At the PBEsol level, CoNbTa (Fmmm) shows a cell volume V (Z = 8) of 361.7 Å³ and a volume per atom of 15.07 Å³. At the HSE12s level, B-type O3Sc2 (C2/m) shows a unit cell volume (30 atoms) of 327.9 Å³ and a volume per atom of 10.93 Å³. According to r2SCAN, C3Nb3Sb (P4mm) has a unit cell volume of 93.80 Å³ and a number of atoms in the cell of 7. At the r²SCAN+rVV10 level, AlHO2 (P2_1) shows a conventional cell volume (8 atoms) of 70.08 Å³ and a volume per atom of 8.760 Å³. At the PBE level, NaCl-type BrTl shows a volume of the conventional unit cell of 310.5 Å³ and a number of atoms in the cell of 8. At the r2SCAN level, LiFe2Si (Pmmn) shows a conventional cell volume of 93.44 Å³ and a number of formula units Z of 2. At the HSE06 level, Al2CrO5 (Cmcm) shows a volume of the unit cell of 312.6 Å³ and a number of formula units Z of 4. According to r²SCAN+rVV10, BiNi2S (Pmma) has a unit cell volume (8 atoms) of 140.4 Å³. According to r2SCAN, GaAl2P2N (Imm2) has a unit cell volume (Z = 2) of 201.1 Å³. According to r²SCAN+rVV10, CuLuS3Sr (Cmcm) has a unit cell volume (Z = 4) of 497.0 Å³ and a volume per atom of 20.71 Å³. At the r2SCAN level, Ho3S6Tm2 (C2/m) shows a cell volume (Z = 2) of 481.8 Å³. According to PBEsol, Hf3ScZr2 (P-62m) has a unit-cell volume of 132.1 Å³ and a number of formula units Z of 1. According to r2SCAN, MgO6Os2 (P2_1/c) has a cell volume (Z = 2) of 193.3 Å³. At the r2SCAN level, As2Mn2OSr2 (P-4m2) shows a volume of the conventional unit cell (Z = 1) of 150.8 Å³ and a volume per atom of 21.55 Å³. At the rVV10 level, ordered Sn0.25Ge0.75Se (P3m1) shows a volume of the unit cell (8 atoms) of 225.2 Å³ and a volume per atom of 28.15 Å³. According to r²SCAN+rVV10, AgCa2Cu2 (C2/c) has a unit cell volume (20 atoms) of 417.3 Å³ and a volume per atom of 20.86 Å³. According to r²SCAN0, villiaumite (FNa) has a conventional cell volume (Z = 4) of 95.04 Å³ and a volume per atom of 11.88 Å³. At the PBE+rVV10L level, Bi2Te3 (R-3m) shows a cell volume (hexagonal axes, 15 atoms) of 521.7 Å³. At the PBE level, MnNiP (P4/nmm) shows a conventional cell volume (Z = 2) of 70.50 Å³. According to MACE-MPA-0 (machine-learned potential), Pb4Zn2S3Se3 (P3m1) has a volume of the unit cell of 377.9 Å³ and a number of formula units Z of 1. According to PET-OMAD-S (machine-learned potential), zinc-blende InSb (F-43m) has a cell volume V (8 atoms) of 276.8 Å³. At the r2SCAN level, Mo6PrSe8 Chevrel phase shows a unit-cell volume (hexagonal axes) of 951.3 Å³ and a number of formula units Z of 3. According to PBE, ordered In0.5Ga0.25Al0.25Sb (Pm) has a unit cell volume of 263.9 Å³, a number of atoms in the cell of 8 and a volume per atom of 32.99 Å³. According to EAM (force field), CsCl-type MgPd (Pm-3m) has a unit-cell volume of 35.90 Å³, a number of atoms in the cell of 2 and a volume per atom of 17.95 Å³.